DFT results

Q: What does r²SCAN give for Y₅AuIn₄ in P4/mmm?
A: The electrons per atom (filled shells, In 5p) is 2.3 and the band centre from the Fermi level (filled shells, In 5p) is -2.16 eV.

Q: What does r²SCAN give for Fe₂NbGe in Fm3̄m?
A: The electrons per atom (filled shells, Ge 4p) is 3.1 and the band centre from the Fermi level (filled shells, Ge 4p) is -4.65 eV.

Q: What does r²SCAN give for ZrNi4Au in F-43m?
A: The electrons per atom (filled shells, Zr 4d) is 3.2, the band centre from the Fermi level (filled shells, Zr 4d) is -2.90 eV, the electrons per atom (filled shells, Ni 3d) is 8.9, the band centre from the Fermi level (filled shells, Ni 3d) is -1.89 eV, the electrons per atom (filled shells, Au 5d) is 9.6 and the band centre from the Fermi level (filled shells, Au 5d) is -5.13 eV.

Task: estimate the r²SCAN+U result for Mo2O2(PO4)(P2O7) in P-1.
Answer: electrons per atom (filled shells, Mo 4d) 3.4, band centre from the valence band top (filled shells, Mo 4d) -5.07 eV, electrons per atom (filled shells, P 3p) 1.0, band centre from the valence band top (filled shells, P 3p) -6.38 eV, electrons per atom (filled shells, O 2p) 4.9 and band centre from the valence band top (filled shells, O 2p) -3.97 eV

Q: What does r²SCAN+U give for ZnCoF6 in R-3?
A: The electrons per atom (filled shells, Zn 3d) is 9.9, the band centre from the valence band top (filled shells, Zn 3d) is -2.79 eV, the electrons per atom (filled shells, Co 3d) is 6.7, the band centre from the valence band top (filled shells, Co 3d) is -3.55 eV, the electrons per atom (filled shells, F 2p) is 5.6 and the band centre from the valence band top (filled shells, F 2p) is -2.36 eV.

Task: estimate the r²SCAN+rVV10 result for CsScP₂Se₂S₅ in C2.
Answer: electrons per atom (filled shells, Cs 5p) 6.0, band centre from the valence band top (filled shells, Cs 5p) -7.38 eV, electrons per atom (filled shells, Sc 3d) 1.6, band centre from the valence band top (filled shells, Sc 3d) -2.24 eV, electrons per atom (filled shells, P 3p) 2.8 and electrons per atom (filled shells, Se 4p) 4.6

Task: estimate the r²SCAN+U result for CsPb₂PuO₆ in R3.
Answer: electrons per atom (filled shells, Cs 5p) 5.9, band centre from the valence band top (filled shells, Cs 5p) -7.17 eV, electrons per atom (filled shells, Pb 6s) 1.7, band centre from the valence band top (filled shells, Pb 6s) -5.61 eV, electrons per atom (filled shells, Pb 6p) 0.9 and band centre from the valence band top (filled shells, Pb 6p) -2.78 eV

Q: What does r²SCAN+rVV10 give for C₁₄H₈Br₂N₂O₂Re in P1̄?
A: The electrons per atom (filled shells, N 2p) is 3.3, the band centre from the valence band top (filled shells, N 2p) is -5.82 eV, the electrons per atom (filled shells, H 1s) is 0.6, the band centre from the valence band top (filled shells, H 1s) is -6.73 eV, the electrons per atom (filled shells, Re 5d) is 5.6 and the band centre from the valence band top (filled shells, Re 5d) is -2.82 eV.

Q: What does r²SCAN give for Cr₂Cu₃Sb₄ in P6₃/mmc?
A: The electrons per atom (filled shells, Cr 3d) is 5.3, the band centre from the Fermi level (filled shells, Cr 3d) is -2.43 eV, the electrons per atom (filled shells, Cu 3d) is 9.8, the band centre from the Fermi level (filled shells, Cu 3d) is -3.36 eV, the electrons per atom (filled shells, Sb 5s) is 1.7 and the band centre from the Fermi level (filled shells, Sb 5s) is -10.08 eV.

Q: What does r²SCAN+U give for MnCrO4 in P21/c?
A: The electrons per atom (filled shells, Mn 3d) is 5.1, the band centre from the valence band top (filled shells, Mn 3d) is -2.44 eV, the electrons per atom (filled shells, Cr 3d) is 3.9, the band centre from the valence band top (filled shells, Cr 3d) is -4.77 eV, the electrons per atom (filled shells, O 2p) is 4.8 and the band centre from the valence band top (filled shells, O 2p) is -3.55 eV.

Task: estimate the r²SCAN result for Mo2CoNi6 in C2/m.
Answer: electrons per atom (filled shells, Mo 4d) 5.4, band centre from the Fermi level (filled shells, Mo 4d) -3.37 eV, electrons per atom (filled shells, Co 3d) 7.8, band centre from the Fermi level (filled shells, Co 3d) -2.51 eV, electrons per atom (filled shells, Ni 3d) 8.8 and band centre from the Fermi level (filled shells, Ni 3d) -2.20 eV

Task: estimate the r²SCAN result for SrMg9Pd3 in C2/m.
Answer: electrons per atom (filled shells, Pd 4d) 9.7 and band centre from the Fermi level (filled shells, Pd 4d) -3.07 eV

Task: estimate the r²SCAN result for Cu₅GaSi in Cmcm.
Answer: electrons per atom (filled shells, Si 3p) 3.4 and band centre from the Fermi level (filled shells, Si 3p) -4.65 eV

Q: What does r²SCAN give for V₃Ni₄P₄ in Pm?
A: The electrons per atom (filled shells, V 3d) is 4.0, the band centre from the Fermi level (filled shells, V 3d) is -2.28 eV, the electrons per atom (filled shells, Ni 3d) is 8.8, the band centre from the Fermi level (filled shells, Ni 3d) is -2.87 eV, the electrons per atom (filled shells, P 3p) is 3.8 and the band centre from the Fermi level (filled shells, P 3p) is -5.12 eV.

Q: What does r²SCAN+rVV10 give for C₁₀H₈I₄N₂Pd in P2₁/c?
A: The electrons per atom (filled shells, N 2p) is 3.5, the band centre from the valence band top (filled shells, N 2p) is -5.94 eV, the electrons per atom (filled shells, H 1s) is 0.7, the band centre from the valence band top (filled shells, H 1s) is -6.65 eV, the electrons per atom (filled shells, Pd 4d) is 8.9 and the band centre from the valence band top (filled shells, Pd 4d) is -1.86 eV.

Task: estimate the r²SCAN result for Y₂AgSi₂ in P4/mbm.
Answer: electrons per atom (filled shells, Y 4d) 2.2, band centre from the Fermi level (filled shells, Y 4d) -2.17 eV, electrons per atom (filled shells, Ag 4d) 9.7, band centre from the Fermi level (filled shells, Ag 4d) -4.99 eV, electrons per atom (filled shells, Si 3p) 3.1 and band centre from the Fermi level (filled shells, Si 3p) -2.71 eV

Task: estimate the r²SCAN+rVV10 result for Fe₂VSe₃ in P2₁/m.
Answer: electrons per atom (filled shells, Fe 3d) 6.6, band centre from the valence band top (filled shells, Fe 3d) -3.23 eV, electrons per atom (filled shells, V 3d) 3.9, band centre from the valence band top (filled shells, V 3d) -2.04 eV, electrons per atom (filled shells, Se 4p) 4.6 and band centre from the valence band top (filled shells, Se 4p) -3.69 eV

Q: What does r²SCAN+U give for PaNbVO₆ in P3̄1c?
A: The electrons per atom (filled shells, Pa 6d) is 1.6, the band centre from the valence band top (filled shells, Pa 6d) is -5.37 eV, the electrons per atom (filled shells, Pa 5f) is 1.5, the band centre from the valence band top (filled shells, Pa 5f) is -3.63 eV, the electrons per atom (filled shells, Nb 4d) is 2.5 and the band centre from the valence band top (filled shells, Nb 4d) is -5.64 eV.

Task: estimate the r²SCAN result for K2Sn(NH2)6 in R-3.
Answer: electrons per atom (filled shells, K 3p) 6.0, band centre from the valence band top (filled shells, K 3p) -12.27 eV, electrons per atom (filled shells, Sn 5s) 0.9, band centre from the valence band top (filled shells, Sn 5s) -7.07 eV, electrons per atom (filled shells, Sn 5p) 1.2 and band centre from the valence band top (filled shells, Sn 5p) -3.29 eV

Task: estimate the r²SCAN+rVV10 result for Y₆AgSe₄ in Cmcm.
Answer: electrons per atom (filled shells, Ag 4d) 9.7, band centre from the Fermi level (filled shells, Ag 4d) -5.15 eV, electrons per atom (filled shells, Y 4d) 2.1, band centre from the Fermi level (filled shells, Y 4d) -2.82 eV, electrons per atom (filled shells, Se 4p) 4.6 and band centre from the Fermi level (filled shells, Se 4p) -5.10 eV

Q: What does r²SCAN+U give for V2F7 in C2/c?
A: The electrons per atom (filled shells, V 3d) is 2.8, the band centre from the valence band top (filled shells, V 3d) is -3.31 eV, the electrons per atom (filled shells, F 2p) is 5.5 and the band centre from the valence band top (filled shells, F 2p) is -4.58 eV.

Q: What does r²SCAN+U give for Ca₄Mn₃SbO₁₂ in P1̄?
A: The electrons per atom (filled shells, O 2p) is 5.1 and the band centre from the Fermi level (filled shells, O 2p) is -3.65 eV.

Task: estimate the r²SCAN result for La₂Mg₃SiP₆ in Pnma.
Answer: electrons per atom (filled shells, La 5d) 2.1, electrons per atom (filled shells, La 4f) 0.2, band centre from the valence band top (filled shells, La 4f) -1.40 eV, electrons per atom (filled shells, Si 3p) 2.4, electrons per atom (filled shells, P 3p) 4.2 and band centre from the valence band top (filled shells, P 3p) -2.37 eV

Task: estimate the r²SCAN result for TiPd₂Au₃ in P2₁/m.
Answer: electrons per atom (filled shells, Ti 3d) 2.7, band centre from the Fermi level (filled shells, Ti 3d) -2.51 eV, electrons per atom (filled shells, Pd 4d) 9.3, band centre from the Fermi level (filled shells, Pd 4d) -3.01 eV, electrons per atom (filled shells, Au 5d) 9.7 and band centre from the Fermi level (filled shells, Au 5d) -4.87 eV